DFT results

| Compound | Space group | Method | Remark | Result |
|---|---|---|---|---|
| Cd2HgZnS4 | P3m1 | SevenNet-l3i5 (machine-learned potential) | - | volume of the conventional unit cell (8 atoms) 199.3 Å³ |
| rutile GeO2 | P42/mnm | PBEsol | - | unit cell volume 56.43 Å³; number of formula units Z 2 |
| cubic perovskite RbHgF3 | Pm-3m | PBEsol | - | cell volume V 93.75 Å³; number of atoms in the cell 5 |
| InTl | Imma, no. 74 | PET-MAD-S 1.6 (machine-learned potential) | - | cell volume 453.2 Å³; number of formula units Z 8 |
| CaLa2Co2 | P2/m | HSEsol | doubtful: this method may have relaxed the cell to another structure than the given one | conventional cell volume 130.5 Å³; number of atoms in the cell 5; volume per atom 26.09 Å³ |
| Cu2Y2S5 | P4_2/m, no. 84 | HSEsol | - | unit cell volume (18 atoms) 351.2 Å³ |
| TmPtScO5 | Cm | r2SCAN | - | volume of the conventional unit cell (128 atoms) 1519 Å³ |
| Hf2N2Te | P-3m1 | PBEsol | - | unit cell volume 79.63 Å³; number of formula units Z 1 |
| Be2TeS | P2/m | rVV10 | - | cell volume (8 atoms) 158.6 Å³ |
| Al6AuSr | P4/mmm, no. 123 | HSEsol+SOC | - | unit cell volume (8 atoms) 159.8 Å³ |
| CdO | Cmc21 | MACE-MPA-0 (machine-learned potential) | - | unit cell volume 136.3 Å³; number of atoms in the cell 8; volume per atom 17.04 Å³ |
| Al6Pt2NiRu3 | Cmmm, no. 65 | MACE-MPA-0 (machine-learned potential) | - | unit cell volume 327.1 Å³; number of formula units Z 2; volume per atom 13.63 Å³ |
| ordered Cs0.5K0.5As | Amm2, no. 38 | r2SCAN+rVV10 | - | unit-cell volume 278.7 Å³; number of atoms in the cell 8 |
| Ag3Y3La2 | Immm, no. 71 | r2SCAN | - | unit cell volume 434.1 Å³; number of formula units Z 2 |
| ordered Al0.5Ga0.5P0.75As0.25 | Pm, no. 6 | r2SCAN | - | unit cell volume 169.2 Å³; number of atoms in the cell 8 |
| FeCo3 | P4/mmm, no. 123 | EAM (force field) | not the ground state | volume of the unit cell (8 atoms) 90.10 Å³ |